Simulation summary

r²SCAN run on CoMn₂Ca₂Si₃ [P4/nmm, tetragonal] finished: unit-cell volume = 284.3 Å³, number of atoms in the cell = 16, volume per atom = 17.77 Å³
r²SCAN+rVV10 run on BiPbO₂F [P2₁/m, monoclinic] finished: unit-cell volume = 176.5 Å³, number of atoms in the cell = 10
r²SCAN run on BaSr6Ca3 [P-1] finished: unit-cell volume = 1071 Å³, number of atoms in the cell = 20
r²SCAN run on NaLiSe [F-43m] finished: unit-cell volume (Z = 4) = 266.9 Å³
GGA-PBEsol run on Al4GeO4 [Cmc21] finished: unit-cell volume = 563.4 Å³, number of formula units Z = 4
r²SCAN run on Sm2Cu2Cd [P4/mbm] finished: unit-cell volume = 219.6 Å³, number of formula units Z = 2
BEEF-vdW run on CoV₅ [P2/m, monoclinic] finished: unit-cell volume (6 atoms) = 76.96 Å³, volume per atom = 12.83 Å³
r²SCAN+rVV10 run on Zr₂CsI₉ [P2/c, monoclinic] finished: unit-cell volume (Z = 2) = 999.6 Å³, volume per atom = 41.65 Å³
PET-OMat-S (machine-learned potential) run on TlAg₂CsSe₂ [P3̄m1, trigonal] finished: unit-cell volume (Z = 1) = 181.6 Å³
r²SCAN run on ZrTm₃ [P6₃/mmc, hexagonal] finished: unit-cell volume (8 atoms) = 225.3 Å³
SevenNet-l3i5 (machine-learned potential) run on Si6Ge5C [P1] finished: unit-cell volume (Z = 2) = 504.7 Å³
LDA run on CuSe [F-43m] finished: unit-cell volume = 151.9 Å³, number of formula units Z = 4